Formula; Space group; Method; Result
YGa2; Cmcm; r2SCAN; "unit-cell volume 256.4 Å³; number of formula units Z 4"
Ba₂SrHf₂O₇; I4/mmm; PET-MAD-S 1.6 (machine-learned potential); "unit-cell volume 372.0 Å³; number of atoms in the cell 24; volume per atom 15.50 Å³"
La₅In₂Bi₂; Cmce; r2SCAN; "unit-cell volume 1253 Å³; number of atoms in the cell 36"
Sr₂AgPI₂; P6₃/mmc; r2SCAN+rVV10; "unit-cell volume 395.5 Å³; number of atoms in the cell 12; volume per atom 32.96 Å³"
Rb₂MnFeC₆N₆; Fm-3m; PBEsol; "unit-cell volume 967.9 Å³; number of atoms in the cell 64"
Sc₆ReO₁₂; R-3; r2SCAN; unit-cell volume (hexagonal axes, 57 atoms) 644.7 Å³
PbCdSnBr₆; P4₂nm; r2SCAN+rVV10; unit-cell volume (18 atoms) 615.1 Å³
TiMoSi; P4/nmm; optB88-vdW; "unit-cell volume 94.45 Å³; number of formula units Z 2; volume per atom 15.74 Å³"
NiCu₇; Cmmm; PBE; unit-cell volume (Z = 2) 187.3 Å³
CuAl₃PN₅; P2₁; r2SCAN; "unit-cell volume 402.8 Å³; number of atoms in the cell 40"
Cd4MnTe5; I-4; r2SCAN; "unit-cell volume (20 atoms) 689.8 Å³; volume per atom 34.49 Å³"
LaPdZnGa₂; I-4m2; SevenNet-0 (machine-learned potential); "unit-cell volume (Z = 2) 199.2 Å³; volume per atom 19.92 Å³"
PtAu₅Ag₄; P4/mmm; PET-OMat-S (machine-learned potential); "unit-cell volume (10 atoms) 175.3 Å³; volume per atom 17.53 Å³"
ordered Hf₀.₅Ti₀.₅O₂; P-42₁m; SevenNet-l3i5 (machine-learned potential); "unit-cell volume 140.3 Å³; number of atoms in the cell 12"
beta-CuCNS; R3m; HSE03; "unit-cell volume (hexagonal axes) 215.5 Å³; number of atoms in the cell 12"
Ta₅Mo; P4/mmm; MACE-MPA-0 (machine-learned potential); "unit-cell volume 107.0 Å³; number of formula units Z 1"
Pd₃Co₇; C2/m; PBEsol; "unit-cell volume 236.7 Å³; number of atoms in the cell 20"
antiferroelectric NaCN; -; r2SCAN; "unit-cell volume 93.77 Å³; number of formula units Z 2"
MgZn₂Be₃Se₆; C222; r2SCANh; unit-cell volume (Z = 2) 485.8 Å³
WS₄; P-1; r2SCAN+rVV10; "unit-cell volume 1761 Å³; number of atoms in the cell 80"
Ba₂Lu₂O₅; P4/mmm; SCAN+rVV10; "unit-cell volume 152.1 Å³; number of formula units Z 1"
NpIr₅P₂; Immm; r2SCAN; "unit-cell volume 247.7 Å³; number of atoms in the cell 16"
TiRuPtAl; F-43m; r2SCAN; "unit-cell volume 230.6 Å³; number of formula units Z 4"
Sc₃In₃Ga₂BAl₃N₁₂; P3; LDA; unit-cell volume (24 atoms) 286.2 Å³